Task: estimate the r2SCAN shifted to the HSE06 gap result for RuLi<sub>3</sub>O<sub>4</sub> (P2/c).
Answer: refractive index at 589 nm for light polarized at 9° to a 2.36, refractive index n<sub>b</sub> at 589 nm 2.49 and refractive index (589 nm, nearly ⊥ ab plane) 2.56

Q: What does r2SCAN shifted to the HSE06 gap give for MgCd3O4 (Cmmm)?
A: The refractive index along the a axis at 589 nm is 2.25, the refractive index n<sub>b</sub> at 589 nm is 2.23 and the c-axis refractive index at 589 nm is 2.23.

Q: What does r2SCAN shifted to the HSE06 gap+SOC give for MgTlTeI (P3m1)?
A: The real part of the refractive index at 589 nm with the electric field perpendicular to c is 2.70 and the c-axis refractive index at 589 nm is 2.83.

Q: What does r2SCAN shifted to the HSE06 gap give for Mn<sub>3</sub>Pr<sub>2</sub>Sb<sub>4</sub>S<sub>12</sub> (P-1)?
A: The index of refraction at 589 nm for light polarized 19° from the c-axis is 3.27, the refractive index at 589 nm for light polarized at 50° to b is 3.46 and the refractive index at 589 nm for light polarized at 41° to a is 3.71.